First-principles data

[GFN1-xTB (tight binding)] Pb3GeSe4 (#166): conventional cell volume (hexagonal axes) = 581.5 Å³, number of formula units Z = 3, volume per atom = 24.23 Å³
[r2SCAN] Pd7Fe2Mn5 (#123) (remark: not the ground state): conventional cell volume (14 atoms) = 206.8 Å³
[r2SCAN+rVV10] BiYSe3 (#11): conventional cell volume = 289.8 Å³, number of formula units Z = 2
[r2SCAN] CuRu4Y5 (#123): conventional cell volume = 198.2 Å³, number of atoms in the cell = 10
[PET-MAD-S 1.6 (machine-learned potential)] GaAlN2 (P3m1): conventional cell volume = 87.18 Å³, number of atoms in the cell = 8
[MACE-MPA-0 (machine-learned potential)] BaCo2Si (Pmmn): conventional cell volume = 164.0 Å³, number of formula units Z = 2
[HSE06] Bi2SnBa2 (#36): conventional cell volume (20 atoms) = 808.5 Å³
[optB88-vdW] PbPtSbO6 (#149): conventional cell volume = 123.7 Å³, number of formula units Z = 1
[PET-OMAD-S (machine-learned potential)] A15 Cr3Ge: conventional cell volume = 92.81 Å³, number of atoms in the cell = 8
[PET-OMat-S (machine-learned potential)] NbTaK2O6 (#123): conventional cell volume = 132.0 Å³, number of formula units Z = 1
[PET-OMat-S (machine-learned potential)] W3Mn (Cmmm): conventional cell volume (8 atoms) = 120.3 Å³
[LDA] BiBaLi (#187): conventional cell volume = 94.09 Å³, number of atoms in the cell = 3, volume per atom = 31.36 Å³
[r2SCAN] CoMn3ZrSc (#8): conventional cell volume = 184.7 Å³, number of formula units Z = 2
[PET-OMat-S (machine-learned potential)] SnGeSi2O8 (#1): conventional cell volume = 206.8 Å³, number of formula units Z = 1
[PBEsol] Li9Sb2As (Cmcm): conventional cell volume (Z = 4) = 876.8 Å³, volume per atom = 18.27 Å³
[MACE-MPA-0 (machine-learned potential)] MgIn2GeO6 (P-6m2): conventional cell volume = 123.2 Å³, number of formula units Z = 1
[HSE06] CsCoS2 (R3m): conventional cell volume (hexagonal axes) = 248.0 Å³, number of formula units Z = 3, volume per atom = 20.67 Å³
[PBEsol] PbSnCdCl6 (#149): conventional cell volume (9 atoms) = 251.2 Å³, volume per atom = 27.91 Å³
[r2SCAN] Zr5ScN8 (#12): conventional cell volume (28 atoms) = 378.6 Å³
[PBE] rock salt vanadium nitride: conventional cell volume (8 atoms) = 69.96 Å³
[vdW-DF-cx] In4CuIr (#123): conventional cell volume (Z = 1) = 128.2 Å³
[r2SCAN] Nb7Ta (#139): conventional cell volume = 288.6 Å³, number of formula units Z = 2
[r2SCAN] Al8Mn4Tb (#139): conventional cell volume (Z = 2) = 402.7 Å³
[PBEsol] BiScBa2O2Te3 (#8): conventional cell volume (Z = 2) = 498.2 Å³